Simulation summary

We ran r²SCAN+U on LaMgMnSnO6 [Pc] and found that its maximum sphere-projected spin moment is 3.29 μ_B, its average spin splitting in the highest 1 eV of occupied states is 0.016 eV and its average spin splitting within 1 eV above the conduction band minimum is 0.012 eV.